Computed values

L10 titanium aluminide was studied in r²SCAN, where its volume of the unit cell (Z = 1) equals 32.12 Å³.